Zn(H2PO4)2·2H2O [P21/c] / r²SCAN+rVV10 / heat of formation: -1.6 eV/atom
Sn2PbTe3 [No. 71], (010) face, 6.3 Å film / HSE06 hybrid DFT / theoretical energy band gap: 1.2 eV
ScSe2Br2 [P-1] / r²SCAN+rVV10 / effective electron mass at 9° to the c direction: 1.7 m_e / m_e* at 10° from a: 4.3 m_e / effective electron mass at 8° to the b* axis: 15 m_e
Mo2Mn3Co [R-3m] / r2SCAN meta-GGA / local magnetic moment on Mo: -0.13 Bohr magnetons / local magnetic moment on Co: 0.54 Bohr magnetons
BiAu3Mg4 [No. 166], neutral Au-site vacancy (7-fold site), 32-atom cell, from the pure elements / HSE06 hybrid DFT (remark: doubtful: it includes the strain energy of another functional's geometry) / formation enthalpy: 0.8 eV
VCrGdO6 [No. 9] / r²SCAN+U / heat of formation: -2.7 eV/atom
AlRhTiMg [No. 216] / HSE06+SOC / undoped Seebeck coefficient at 600 K: 66 μV K⁻¹ / undoped Seebeck coefficient at 900 K: 61 μV K⁻¹
Y3CuGa3Ge2 [P-62m] / r2SCAN meta-GGA / Drude plasma energy ħΩ_p: 3.63 eV / rms Fermi velocity ⟨v_F²⟩^(1/2): 5.35 ×10⁵ m/s / product of resistivity and mean free path: 20.8 ×10⁻¹⁶ Ω m² / plasma frequency along the direction where it is lowest: 3.56 eV / maximum plasma frequency: 3.66 eV / electrical resistivity times electron mean free path (ρ·λ) for transport along the best axis: 20.0 ×10⁻¹⁶ Ω m²